Simulation summary

hexagonal CuZnAs in P63mc was studied in PET-OMat-S (machine-learned potential), where its bulk modulus B0 equals 70 GPa. P-4m2 CdZnTe2(100) [zincblende (110)] on P-3m1 Pr2O2Se(0001) was studied in r2SCAN+rVV10 with HSE06 band edges (remark: 4f levels left out), where its VBM of CdZnTe2 relative to Pr2O2Se equals 0.32 eV and its CBM of CdZnTe2 relative to Pr2O2Se equals -1.16 eV. monoclinic RbBeI3 in C2/m was studied in DFT (r2SCAN), where its volume equals 40 Å^3/atom. Within r2SCAN+rVV10, glassy WO3-PbO-TeO2 (molar ratio 40:36:24) (remark: a learned potential made the glass) is found to have a mass density (ρ) of 7.09 g/cm^3. Within DFT-PBEsol, CoPt2Cu in I4/mmm is found to have a heat of formation of -0.1 eV/atom. A H(i) center in rhombohedral CdIn4P4Se in R3m (in the growth that favours it most) was studied in r2SCAN+rVV10 with HSE06 band edges (remark: further charges may be stable), where its E_f(q = +1, EF = E_VBM) equals 0.64 eV and its E_f(q = -1, EF = E_VBM) equals 2.98 eV. Within r2SCAN with HSE06 band edges, BP(001) with a TaSi2 overlayer (remark: this method failed a lab check: a barrier's change between two contacts on one III–V crystal; this method failed a lab check: a barrier's change between two nitrides or other such compounds on Si or Ge) is found to have a φBn of 1.15 eV and a φBp of 0.79 eV. Within DFT (r2SCAN), triclinic ordered FeSbSe0.25S0.75 in P1 is found to have a heat of formation of -0.2 eV/atom. rhombohedral K3Ce3PaSe8 in R-3m was studied in r2SCAN+rVV10, where its magnetisation μ0M equals 0.094 T. Within DFT (r2SCAN), tetragonal Ca2PdPt3Ge4 in P-4m2 is found to have an elastic constant C11 of 158 GPa, an elastic constant C12 of 71.1 GPa, an elastic constant C13 of 110 GPa, an elastic constant C33 of 161 GPa, an elastic constant C44 of 37.6 GPa and an elastic constant C66 of 12.6 GPa. Hole-type charge carriers in layered perovskite lanthanum dititanate in P21 was studied in HSE06 + spin-orbit coupling (remark: The holes are so heavy that they may hop rather than move in bands, which the calculation assumes), where its thermoelectric power (TEP) at 600 K with doping of 1e+18 per cubic centimetre equals 770 μV K⁻¹, its thermoelectric power (TEP) at 600 K with doping of 1e+19 per cubic centimetre equals 572 μV K⁻¹, its thermoelectric power (TEP) at 600 K with doping of 1e+20 per cubic centimetre equals 374 μV K⁻¹ and its thermoelectric power (TEP) at 600 K with doping of 1e+21 per cubic centimetre equals 181 μV K⁻¹. rock-salt CaTe in Fm-3m was studied in r2SCAN+rVV10, where its average on-site force constant of Ca equals 64 N/m and its average on-site force constant of Te equals 74 N/m. Within r2SCAN+rVV10, orthorhombic gallium sesquiselenide in Imm2 (at 300 K) is found to have a median vg of heat-carrying phonons along the κ_max direction of 1.6 km/s and a median lifetime of the phonons responsible for heat conduction along the easiest heat-flow direction of 18 ps. A Mg(Tm) center in monoclinic TmMoO4F in C2/m (in the growth that favours it most) was studied in r2SCAN with HSE06 band edges (remark: further charges may be stable), where its E_form (EF at midgap) equals 1.36 eV. Within DFT (r2SCAN), orthorhombic Ti4NbB6 in Cmmm is found to have an electronic DOS at the Fermi energy of 0.42 per eV per atom. TlCaCeBr6 in P-31c was studied in r2SCAN+U, where its magnetisation μ0M equals 0.034 T.